DFT results

| crystal | space group | method | result |
|---|---|---|---|
| ScBeSi (scandium beryllium silicide) | P-62m | DFT-r2SCAN | unit cell volume (9 atoms) 132.7 Å³ |
| MgCd5Te6 (magnesium cadmium telluride) | P3m1 | PBE+D3(BJ) | unit cell volume (12 atoms) 412.3 Å³; volume per atom 34.36 Å³ |